DFT results

crystal & symmetry & system & method & remark & result \\
\hline
Ga6V10C & P-31m & - & r²SCAN & - & gallium electric field gradient (V_zz) -6.85 ×10²¹ V/m²; EFG asymmetry parameter η at the Ga site 0.75; magnitude of e²qQ/h at the Ga site 28.3 MHz; highest nuclear quadrupole resonance frequency of gallium 15.4 MHz; carbon electric field gradient (V_zz) -0.31 ×10²¹ V/m²; EFG asymmetry parameter η at the C site 0.00 \\
NbYON2 & P1 & - & r²SCAN & - & energy above hull (E_hull) 48 meV atom⁻¹; E_coh per atom 6.71 eV per atom; ρ 6.03 g cm⁻³ \\
CrFe3Ca4O10 & P2_1/c & - & r2SCAN+U & - & atomic volume 12.3 Å³ per atom \\
BeZnSi2P4 & I-4 & - & r²SCAN & - & maximum Pockels coefficient r_max 1.72 pm/V; largest EO figure of merit n³r 47.5 pm/V; maximum electro-optic figure of merit n³r/ε (ε along the field) 4.49 pm/V \\
C4H8ClNO2S & P2_1/c & - & HSE06 & - & calculated electronic band gap 4.56 eV \\
La2Mg16Sn & R3m & - & r²SCAN & metallic, and in good metals electrons carry most of the heat & bulk-to-shear modulus ratio 1.23; longitudinal sound velocity v_L 5.52 km s⁻¹; shear sound velocity 3.45 km s⁻¹; average sound velocity 3.80 km s⁻¹; T_Debye 389 K; minimal lattice thermal conductivity (k_min) 0.82 W m-1 K-1 \\
Sb16Se21S3 & P-1 & selenium vacancy, site 2i at 0.39 0.7 0.71, in the growth that favours it most & r2SCAN+rVV10 with HSE06 band edges & further charges may be stable & ΔH_f (E_F = E_VBM + E_g/2) 0.89 eV \\
Ge0.5Pb0.5O1.5 glass & - & - & r2SCAN+rVV10 & a learned potential made the glass; this method failed its lab check; its conductivities tend to be low & k_AF (T = 600 K) 0.444 W m-1 K-1 \\
BiPt4Pd4 & I4/mmm & - & r²SCAN & - & bulk elastic modulus 196 GPa \\
NbAgCs2Te4 & Fddd & temperature: 300 & Boltzmann equation in the hybrid HSE06 & - & κ_l,avg (HSE06, T = 300 K) 0.23 W m-1 K-1; min. principal κ_L (300 K, BTE, HSE06) 0.14 W m-1 K-1; anisotropy factor κ_lat(max)/κ_lat(min) at T = 300 K from the BTE with the HSE06 hybrid functional 2.57; mean frequency-normalised phonon linewidth at 300 K from HSE06 Boltzmann transport 7.05 %; κ_C/(κ_P + κ_C) at 300 K (phonon BTE, HSE06) 30.18 % \\
NiCr2 & Fd-3m & on the lattice of Cr2Ir & PBEsol & - & lowest zone-centre optic mode frequency (negative when imaginary) 133.5 cm⁻¹ \\
UK2I2Cl4 & C2/m & - & r2SCAN+U & - & energy above hull (E_hull) 9 meV atom⁻¹; ρ 3.51 g cm⁻³ \\